formula, space group, system, method, crystallographic density D_x [g/cc], crystal binding energy relative to isolated atoms [eV/atom]
CaGa2GeN4, "I-42m, No. 121", no spin, DFT (r2SCAN), 5.14, 4.46